Computed values

Compound, Symmetry, System, Theory, Result
IrB (iridium monoboride), P6̄m2, -, r2SCAN meta-GGA, bare intraband plasma frequency ħω_p 5.21 eV; smallest eigenvalue of the unscreened plasma frequency tensor 4.01 eV; lowest plasmon excitation energy 13.03 eV; solar-weighted absorptance of an optically thick sample 44 %; width of the hyperbolic frequency range 0.00 eV
TiHf₄C₂N₃, Immm, -, r2SCAN+SOC, "near-Fermi-level density of states (DOS, window half-width ≈ 0.4 eV) 0.308 states/eV per atom"
NdLiO₂, P2₁/c, -, r2SCAN meta-GGA, cell volume per atom 12.4 Å3/atom
ZnZrSb₂, Amm2, -, PET-OMat-S (machine-learned potential), lowest zone-center optical phonon frequency (negative if imaginary) 64.31 cm⁻¹
Ru₃Hf₅, P4/mmm, with the lattice vectors of Ti₅Ru₃, r2SCAN meta-GGA, "near-Fermi-level density of states (DOS, window half-width ≈ 0.2 eV) 0.521 states/eV per atom; isotropic shear modulus μ (Hill approximation) 141.5 GPa; Young's modulus (Voigt–Reuss–Hill average) 371.7 GPa; elastic tensor component C11 557.6 GPa; elastic tensor component C12 228.9 GPa; elastic tensor component C13 240.1 GPa"
Nb₂SiTe₄, P2₁/c, "hydrogen interstitial, in the growth limit that most favours this defect", r2SCAN+rVV10 with HSE06 band edges, formation energy at the VBM for charge state +1 1.31 eV; formation energy at the VBM for charge state 0 1.47 eV; formation energy at the VBM for charge state -1 1.98 eV
CoTe (cobalt(II) telluride), P6₃/mmc, -, r2SCAN meta-GGA, total magnetic moment per atom 0.00 μB per atom
Ba2CeAg2S5, C2/m, -, HSE06 hybrid DFT, theoretical E_gap 1.42 eV
YMoSi, Pnma, -, r2SCAN meta-GGA, unscreened plasma frequency 2.73 eV; Fermi-surface rms average of vF 3.21 ×10⁵ m/s; figure of merit ρ0λ 22.4 ×10⁻¹⁶ Ω m²; lowest Drude plasma frequency 2.17 eV; plasma frequency along the direction where it is highest 3.31 eV; resistivity scaling figure of merit ρλ for the best axis 14.5 ×10⁻¹⁶ Ω m²
Pt₃Hf₃Mg₂, P6₃/mcm, -, r2SCAN meta-GGA, (ρλ)_max (worst transport axis) 19.1 ×10⁻¹⁶ Ω m²
La₂Si₂O₇ (lanthanum disilicate), P2₁/c, -, r2SCAN meta-GGA, Fröhlich coupling constant α for electrons 2.92; binding energy of the electron polaron 185 meV; electron polaron effective mass 1.3 mₑ; Fröhlich coupling constant α for holes 5.84; mean energy of the longitudinal polar phonons 61 meV
CoNi2, C2/m, -, r2SCAN meta-GGA, density of electronic states at εF 0.96 per eV per atom